DFT-r2SCAN gives Mg2ZrCo9 [R-3m] a field gradient Vzz (Mg) of 0.05 ×10²¹ V/m², a field gradient's asymmetry (Mg) of 0.00, a quadrupole coupling size (Mg) of 0.260 MHz, a highest NQR line (Mg) of 0.078 MHz, a field gradient Vzz (Zr) of 9.27 ×10²¹ V/m² and a field gradient's asymmetry (Zr) of 0.00.
r2SCAN + spin-orbit coupling predicts that hole transport in Ba4ZrN4 [P-1, #2] (remark: The undoped crystal's own electrons and holes change the coefficient by 10 μV/K or more up to 10¹⁸ per cm³ at 900 K, and the second set's often at heavier doping and lower temperature too. Those values hang on the gap, and on giving electrons and holes the same relaxation time. r2SCAN usually makes a gap too narrow) has a Seebeck coefficient at 900 K (doping 1e+18 per cm³) of 690 μV/K, a Seebeck coefficient at 900 K (doping 1e+19 per cm³) of 523 μV/K, a Seebeck coefficient at 900 K (doping 1e+20 per cm³) of 327 μV/K and a Seebeck coefficient at 900 K (doping 1e+21 per cm³) of 144 μV/K.
DFT-r2SCAN gives BaSrZnP2 [Cmc21, #36] (remark: without LO-TO splitting) a highest zone-center phonon frequency of 277 cm⁻¹.
r2SCAN with HSE06 band edges gives Y vacancy in YInO3 [P63cm] (site 4b at 1/3 2/3 0.04) a zero phonon line (electron capture at charge -2) of 1.77 eV, a mean phonon energy (electron capture at charge -2) of 46 meV and a classical barrier to nonradiative capture (electron capture at charge -2) of 0.14 eV.
DFT-HSE06 gives Hf_i migration in diamond-cubic C [Fd-3m, #227] (q=+1, unpaired electrons: 1) (remark: In r2SCAN a form with the displaced host atom further from the guest, or the host further rearranged, lies up to 1.2 eV below the lowest compact form) a migration barrier (in all three dimensions) of 2.50 eV.
r2SCAN+rVV10 with HSE06 band edges gives Gd incorporated on the Ag sublattice (Gd_Ag) in BaAgScSe3 [P21/m, #11] (under the most favorable growth conditions for the defect) (remark: further charges may be stable) a formation energy with Fermi level in mid gap of 3.05 eV.
r2SCAN+rVV10 predicts that C11H13N3O8 [P-1, #2] has a volume of 8.9 Å³ per atom.
DFT-r2SCAN gives SmPtGa [Pnma, #62] a shear modulus of 31 GPa and a Young's modulus of 84 GPa.
DFT-r2SCAN gives LaNiCu [P-6m2, #187] (remark: metallic, and in good metals electrons carry most of the heat) a bulk over shear modulus of 5.60, a longitudinal sound speed of 3.73 km/s, a transverse sound speed of 1.42 km/s, a mean sound speed of 1.61 km/s, a Debye temperature of 177 K and a minimum lattice thermal conductivity of 0.50 W/(m K).
DFT-r2SCAN gives Na2S3 [C2/c, #15] a r2SCAN gap without the coupling of 1.30 eV.
Eliashberg theory (on r2SCAN's linear response, with PBEsol's spin-orbit correction) predicts that Ti4TaN4 [I4/m, #87] has a Sommerfeld coefficient γ in r2SCAN, with any correction for spin-orbit coupling of 11.58 mJ/(mol K²), a superconducting temperature by anisotropic Eliashberg theory in r2SCAN, with any correction for spin-orbit coupling of 2.1 K, an electron-phonon coupling λ of 0.47, a superconducting temperature by isotropic Eliashberg theory of 1.6 K, a London penetration depth without defects in r2SCAN, with any correction for spin-orbit coupling of 72 nm and a coherence length without defects in r2SCAN, with any correction for spin-orbit coupling of 205 nm.
r2SCAN+U predicts that CsMn3O6 [C2/m, #12] has a distance to the next valence band of its spin of 1.67 eV.
HSE06 + spin-orbit coupling gives electrons in the conduction band of Sr2CaMgSe4 [P2/m, #10] a highest power factor over relaxation time (300 K) of 8.9 ×10¹⁰ W/(m K² s), a highest power factor over relaxation time (600 K) of 30 ×10¹⁰ W/(m K² s) and a highest power factor over relaxation time (900 K) of 56 ×10¹⁰ W/(m K² s).
DFT-r2SCAN predicts that Ba(BF4)2 [C2/m, #12] has a strongest Raman line of 785 cm-1, a strongest Raman line percent of area of 35, a strongest Raman line efficiency of 13 ×10⁻⁹ per cm per sr, a total Raman efficiency of 37 ×10⁻⁹ per cm per sr and a mean electronic permittivity of 2.01.
r2SCAN+rVV10 predicts that a random alloy of Hg0.743Zn0.257Te [F-43m] has a formation energy of -0.25 eV per atom.
DFT-r2SCAN gives Sc3Hf2Zr3 [Immm, #71] a permittivity at 633 nm (ε1) of -6.9 and a permittivity at 633 nm (ε2) of 15.
DFT-HSE06 gives MgH4C4O6 [I222, #23] an electronic permittivity of 2.48, a refractive index of 1.58, a birefringence of 0.056, a reflectance below the gap of 0.050 and an electronic polarisability of 10.5 Å³ per formula unit.
r2SCAN+rVV10 predicts that LiTlNbCl6 [P-31c] has a magnetisation of 0.048 T.
DFT-r2SCAN predicts that SrFe12B6 [R-3m, #166] has a quadrupole coupling size (B) of 0.850 MHz and a highest NQR line (B) of 0.439 MHz.
DFT-PBEsol gives Ga2BiSbS8 [Cmmm, #65] a density of states within about 0.4 eV of the Fermi level of 0.526 states/eV per atom.
DFT-r2SCAN gives IrZnGe2 [Cmcm] a field gradient Vzz (Zn) of 9.91 ×10²¹ V/m², a field gradient's asymmetry (Zn) of 0.91, a quadrupole coupling size (Zn) of 29.2 MHz, a highest NQR line (Zn) of 7.85 MHz, a field gradient Vzz (Ge) of 5.44 ×10²¹ V/m² and a field gradient's asymmetry (Ge) of 0.50.
r2SCAN+rVV10 gives HgNbI6 [C2/m] an electrons per atom (filled shells, Hg 5d) of 10, a band centre from the valence band top (filled shells, Hg 5d) of -6.35 eV, an electrons per atom (filled shells, Nb 4d) of 3.9, a band centre from the valence band top (filled shells, Nb 4d) of -2.52 eV, an electrons per atom (filled shells, I 5p) of 5.2 and a band centre from the valence band top (filled shells, I 5p) of -1.96 eV.
r2SCAN+U predicts that Sr2MgFeO6 [Fm-3m, #225] (remark: metallic, and in good metals electrons carry most of the heat) has a bulk over shear modulus of 1.65, a longitudinal sound speed of 7.09 km/s, a transverse sound speed of 4.11 km/s, a mean sound speed of 4.56 km/s, a Debye temperature of 600 K and a minimum lattice thermal conductivity of 1.7 W/(m K).
r2SCAN+U+rVV10 predicts that CuFeIBr3 [P1, #1] has a hole mass (at 4° from [1−10]) of 1.8 m_e, a hole mass (at 7° from the normal to the ab plane) of 5.3 m_e and a hole mass (at 6° from [110]) of 20 m_e.